First-principles data

Q: What does r²SCAN+rVV10 give for Fm-3m NiO(100) on Pm-3m BaZrO3(100)?
A: The W_sep is 2.44 J/m^2, the minimum distance across the interface d_min is 2.14 Å and the interface dipole is 0.787 eV.

Q: What does r2SCAN meta-GGA give for GaCrVN in P6_3mc, No. 186?
A: The mean atomic volume is 12 Å³ per atom.

Q: What does r2SCAN meta-GGA give for Al8Si (100) in I4/mmm, No. 139 (terminated by 3 Al over 3 Al)?
A: The work function φ is 4.1 eV.

Task: estimate the r²SCAN+U result for Fe3Rb4F12 in C2/m, No. 12.
Answer: 4p orbital population per Rb atom (occupied states) 6.0, centroid of the occupied Rb 4p PDOS (E_VBM = 0) -9.41 eV, 3d orbital population per Fe atom (occupied states) 5.7, centroid of the occupied Fe 3d PDOS (E_VBM = 0) -5.77 eV, 2p orbital population per F atom (occupied states) 5.7 and centroid of the occupied F 2p PDOS (E_VBM = 0) -4.22 eV